Simulation summary

UTcC2 [Pnma] by r2SCAN => U 6d contribution to N(EF) in states per eV per U atom 0.12, U 5f contribution to N(EF) in states per eV per U atom 1.17, Tc 4d contribution to N(EF) in states per eV per Tc atom 0.52, C 2p contribution to N(EF) in states per eV per C atom 0.070
CdAt2 [R-3m], at 2 GPa by rVV10 => computed energy gap 0.9 eV
C12H24B2F8GdNa5O21 [R32] by r²SCAN+rVV10 => magnetization M 0.1 Bohr magnetons per atom
Zr6FeTe2 [P-62m] by r2SCAN => plasma energy 2.48 eV, Fermi velocity vF (rms) 2.93 ×10⁵ m/s, product of resistivity and mean free path 24.6 ×10⁻¹⁶ Ω m², minimum plasma energy ħω_p 1.26 eV, maximum plasma frequency 3.91 eV, resistivity × MFP along the best axis 10.5 ×10⁻¹⁶ Ω m²
C13H11BrN2O3S [P21] by r²SCAN+rVV10 => average electron effective mass 14.00 m₀
Cd3Zn4Te7 [R3m] by r²SCAN+rVV10 => cell volume per atom 31 Å^3/atom
C4H6CuN3 [I-42d] by r²SCAN+rVV10 => hole effective mass in the ab plane 42 m₀, m*h,∥c 3.1 m₀
Nb4NiB [P4/mcc] by r2SCAN => interband imaginary permittivity ε″ at 3 eV 18, interband imaginary permittivity ε″ at 5 eV 11